Simulation summary

Tl2AsBi (I-42d) by LDA -> unit cell volume (16 atoms) 543.7 Å³
Sn4Ge3 (C2/m) by optB88-vdW -> cell volume V (Z = 2) 386.7 Å³
Hf2ZrS6 (C2/m) by PET-OMAD-S+D3(BJ) (machine-learned potential) -> volume of the unit cell 365.7 Å³, number of atoms in the cell 18
Mg5La4Y (P4/mmm) by r²SCAN -> volume of the conventional unit cell (Z = 1) 307.5 Å³